Calculated properties

1. Ir<sub>3</sub>Co<sub>5</sub> (Cmm2): PET-OMat-S (machine-learned potential) cell volume (Z = 2) 197.3 Å³
2. In<sub>4</sub>PSb<sub>3</sub> (P3m1): DFT-PBEsol unit-cell volume 257.5 Å³, number of formula units Z 1
3. YCuO3 (Pbcm): MACE-MPA-0 (machine-learned potential) unit-cell volume (Z = 4) 253.3 Å³
4. Pd<sub>5</sub>In<sub>2</sub> (Cccm): r2SCAN+rVV10 unit-cell volume 461.8 Å³, number of atoms in the cell 28, volume per atom 16.49 Å³
5. La<sub>2</sub>Te<sub>2</sub>S (Cmc2<sub>1</sub>): r2SCAN+rVV10 volume of the unit cell (Z = 4) 663.8 Å³
6. ordered Mg<sub>0.25</sub>Zn<sub>0.75</sub>Se (R3m): DFT (LDA) cell volume (hexagonal axes) 546.4 Å³, number of atoms in the cell 24
7. beta-RbCuC<sub>2</sub>: PET-MAD-S 1.6+D3(BJ) (machine-learned potential) volume of the unit cell 97.29 Å³, number of formula units Z 1
8. Mg2CoZn2In (C2/m): DFT-PBEsol cell volume 196.8 Å³, number of formula units Z 2, volume per atom 16.40 Å³
9. GdOH (P4/nmm): DFT-PBEsol unit-cell volume 66.05 Å³, number of atoms in the cell 6
10. In2GaAlAs4 (Cm): DFT-PBEsol unit cell volume 809.5 Å³, number of atoms in the cell 32, volume per atom 25.30 Å³
11. CaAg2O4 (I41/a): DFT-HSE06 conventional cell volume 355.6 Å³, number of formula units Z 4
12. Ta<sub>2</sub>NbVO<sub>10</sub> (Pm): DFT-PBEsol unit cell volume 231.2 Å³, number of atoms in the cell 14